Crystal  Symmetry  Theory  Result
CaGeO3  R-3  DFT-r2SCAN  cell volume (hexagonal axes) 347.3 Å³; number of atoms in the cell 30
InGa5As6  Pmm2, orthorhombic  PET-OMat-S (machine-learned potential)  cell volume 297.0 Å³; number of formula units Z 1
tetragonal Pb3O4  -  rVV10  cell volume 544.3 Å³; number of formula units Z 4
CdHgS2  Pmc21, orthorhombic  DFT-r2SCAN  cell volume 205.8 Å³; number of formula units Z 2; volume per atom 25.72 Å³
ZrNb2WS8  Pmm2  rev-vdW-DF2  cell volume 235.9 Å³; number of formula units Z 1
Pt2GeSi  Pmma, orthorhombic  DFT-PBEsol  cell volume 120.5 Å³; number of formula units Z 2
Zr3MoN5  C2/m, monoclinic  DFT-r2SCAN  cell volume 425.5 Å³; number of formula units Z 4
InGaAlSb3  Cm, monoclinic  r2SCANh+SOC  cell volume (Z = 4) 739.1 Å³
defect chalcopyrite CdAl2S4  I-4  vdW-DF3-opt2  cell volume 313.0 Å³; number of atoms in the cell 14; volume per atom 22.36 Å³
ZnO  P4/nmm, tetragonal  PBEsol+D3  cell volume (4 atoms) 48.48 Å³; volume per atom 12.12 Å³
Na2FeF5  C2/c  PBE+U  cell volume 447.7 Å³; number of formula units Z 4; volume per atom 13.99 Å³
TaMnRh6  P4/mmm, tetragonal  MACE-MPA-0 (machine-learned potential)  cell volume (8 atoms) 116.5 Å³
InAlAsSb  P3m1, trigonal  optB88-vdW  cell volume 120.1 Å³; number of formula units Z 1; volume per atom 30.03 Å³
In2NSb  Pmn21, orthorhombic  DFT-PBE  cell volume (Z = 2) 186.1 Å³
orthorhombic BaH2  -  DFT-r2SCAN  cell volume (12 atoms) 221.1 Å³
AuCuSn8  C222, orthorhombic  PET-OMat-S (machine-learned potential)  cell volume 511.4 Å³; number of atoms in the cell 20